Simulation summary

When RuCoB [#69] is calculated with PBE, the volume of the unit cell (24 atoms) is 242.7 Å³.
When Ag2PbSiS4 [#40] is calculated with r2SCAN, the volume of the unit cell is 706.6 Å³, the number of atoms in the cell is 32 and the volume per atom is 22.08 Å³.
We ran r2SCAN on Sr2CdSb2 [#36] and found that its volume of the unit cell is 682.1 Å³ and its number of formula units Z is 4.
When K2CuGa3Se6 [#15] is calculated with B3LYP, the volume of the unit cell is 2695 Å³, the number of atoms in the cell is 96 and the volume per atom is 28.07 Å³.
We ran r2SCAN on Pb2Th3O8 [#123] and found that its volume of the unit cell is 245.3 Å³ and its number of atoms in the cell is 13.
We ran r2SCAN+rVV10 on RbGe [#218] and found that its volume of the unit cell is 2250 Å³ and its number of atoms in the cell is 64.
When La2AsTe [#166] is calculated with r2SCAN, the volume of the unit cell (hexagonal axes) is 383.4 Å³ and the number of atoms in the cell is 12.
We ran r2SCAN on rock-salt LaTe and found that its volume of the unit cell (Z = 4) is 273.5 Å³.
When LaSi3N5 [P212121] is calculated with r2SCAN, the volume of the unit cell is 427.3 Å³ and the number of formula units Z is 4.
When Mg2Bi3As [C2] is calculated with HSEsol+SOC, the volume of the unit cell (Z = 2) is 353.8 Å³.
When VPt2Se4Te2 [#12] is calculated with r2SCAN+rVV10, the volume of the unit cell (18 atoms) is 409.1 Å³.
We ran PET-OMat-S (machine-learned potential) on A15 Mo3Al [Pm-3n] and found that its volume of the unit cell is 122.0 Å³ and its number of atoms in the cell is 8.
When CsBaUCl6 [P-31c] is calculated with r2SCAN+U, the volume of the unit cell is 745.7 Å³, the number of formula units Z is 2 and the volume per atom is 41.43 Å³.
When W2Mo [Fmmm] is calculated with r2SCAN, the volume of the unit cell (Z = 4) is 190.6 Å³.
We ran PET-MAD-S 1.6 (machine-learned potential) on alpha-quartz SiO2 and found that its volume of the unit cell is 113.8 Å³ and its number of atoms in the cell is 9.
We ran PBEsol on PtPdTeSe3 [#7] and found that its volume of the unit cell is 264.5 Å³, its number of atoms in the cell is 12 and its volume per atom is 22.05 Å³.
We ran r2SCAN on Y2O3 [#167] and found that its volume of the unit cell (hexagonal axes, 30 atoms) is 436.8 Å³.
We ran MACE-MPA-0 (machine-learned potential) on Zr2InS3 [P-3m1] and found that its volume of the unit cell is 127.9 Å³ and its number of atoms in the cell is 6.
When PtIn2 [#140] is calculated with PET-OMat-S (machine-learned potential), the volume of the unit cell is 253.5 Å³, the number of atoms in the cell is 12 and the volume per atom is 21.12 Å³.
When Al2Nb2C3 [C2/m] is calculated with HSE06, the volume of the unit cell (Z = 2) is 162.2 Å³.
We ran HSE06 on RbKAgP [#40] and found that its volume of the unit cell (16 atoms) is 486.0 Å³.
When C10H4Cl2N4S4 [#14] is calculated with HSE06+D3, the volume of the unit cell is 707.4 Å³ and the number of atoms in the cell is 48.
We ran r2SCAN on EuTaN2 [#166] and found that its volume of the unit cell (hexagonal axes, 12 atoms) is 153.2 Å³ and its volume per atom is 12.77 Å³.
When K3NaS2O8 [#164] is calculated with PET-OMAD-S (machine-learned potential), the volume of the unit cell (14 atoms) is 203.9 Å³ and the volume per atom is 14.57 Å³.